Simulation summary

We ran r²SCAN+rVV10 on RhSnS3 in P21/m and found that its S 3p-band center vs. EF (occupied states) is -3.90 eV.
When YLa4S4 in I4/m, no. 87 is calculated with r²SCAN+rVV10, the S 3p-band center vs. EF (occupied states) is -4.69 eV.
We ran r²SCAN+rVV10 on La4Sb2TeS in Imma, no. 74 and found that its S 3p-band center vs. EF (occupied states) is -4.33 eV.
We ran r²SCAN+rVV10 on BiBa2SbSe5 in Cmc21, no. 36 and found that its Sb 5s-band center vs. EF (occupied states) is -9.17 eV, its occupation n_5p per Sb atom is 2.5, its occupation n_4p per Se atom is 4.9 and its Se 4p-band center vs. EF (occupied states) is -3.07 eV.
When La6BiTe5 in C2/m is calculated with r²SCAN+rVV10, the Bi 6p-band center vs. EF (occupied states) is -2.44 eV, the occupation n_5s per Te atom is 1.6, the Te 5s-band center vs. EF (occupied states) is -12.25 eV, the occupation n_5p per Te atom is 4.4 and the Te 5p-band center vs. EF (occupied states) is -4.01 eV.
We ran r2SCAN on InVHfC in P-6m2, no. 187 and found that its In 5p-band center vs. EF (occupied states) is -3.07 eV, its occupation n_2p per C atom is 3.3 and its C 2p-band center vs. EF (occupied states) is -4.04 eV.
When Pu3RbI8 in R-3m, no. 166 is calculated with r²SCAN+rVV10, the I 5p-band center vs. EF (occupied states) is -3.90 eV.